DFT results

Q: What does r2SCAN give for tetragonal BaNd2In2O7 in P42/mnm?
A: The atomic volume is 15 Å³ per atom.

Task: estimate the r2SCAN result for Sc2CuIn8 in P4/mmm.
Answer: bandwidth of hyperbolic dispersion 0.00 eV and average imaginary part of the interband relative permittivity (800–2500 nm) 54

Task: estimate the r2SCAN with HSE06 band edges result for interstitial O in CaAg2O4 in I41/a.
Answer: PL band width W(300 K) for electron capture by the +1 state 0.27 eV

Task: estimate the r2SCAN+rVV10 result for orthorhombic BaAg2ZrS4 in I222.
Answer: maximum phonon frequency 389 1/cm, highest zone-centre LO frequency 389 1/cm, phonon band center 163 1/cm, T_D derived from the average phonon frequency 312 K, largest phonon band gap 63 1/cm and energy of zero-point lattice vibrations 30.2 meV atom⁻¹

Task: estimate the r2SCAN+rVV10 result for tetragonal Sr5OS4 in I4.
Answer: E_hull 81 meV atom⁻¹, cohesive energy of the solid 5.01 eV/atom and density ρ 3.82 g/cm^3

Task: estimate the r2SCAN+rVV10 result for monoclinic Sr2Y3Te6 in C2/m.
Answer: atomic volume 34 Å³ per atom

Q: What does r2SCAN+rVV10 give for rhombohedral Tl3SbS3 in R3m?
A: The bandgap pressure coefficient α_P is -124 meV/GPa, the computed ∂E_g/∂(ln V) is 3.06 eV, the computed direct-gap volume deformation potential a_V is 3.06 eV and the K is 24.7 GPa.

Q: What does r2SCAN give for tetragonal LuBiO4 in I41/a?
A: The ab-plane hole mass is 3.8 mₑ and the hole eff. mass (c direction) is 3.5 mₑ.

Q: What does r2SCAN shifted to the HSE06 gap give for tetragonal Lu2Cu2O2SeS in P4mm?
A: The long-wavelength index of refraction is 2.58, the electronic dielectric constant is 6.66, the n(589 nm) is 2.75, the Δn (long-wavelength limit) is 0.094, the Δn(589 nm) is 0.159 and the energy at which direct absorption first reaches 1 per micrometre is 2.39 eV.

Q: What does r2SCAN give for orthorhombic copper germanium sulphide in Imm2 (-2.25% [010] uniaxial strain, lateral dimensions fixed)?
A: The mean nearest-neighbor separation is 2.231 Å, the minimum first-shell coordination distance d_min of Cu is 2.255 Å and the d_max from Cu to its first coordination shell is 2.281 Å.

Task: estimate the r2SCAN with HSE06 band edges result for a native S interstitial in cubic Cd3BeS4 in P-43m (at the chemical potential limit most favorable to the defect).
Answer: E_form (E_F at midgap) 1.44 eV

Q: What does HSE06 give for the Al-Ba pair (Al_Hf–Ba_Hf) in m-hafnium(IV) oxide (remark: shallow levels aren't counted)?
A: The lowest stable charge state q_min is -3 e.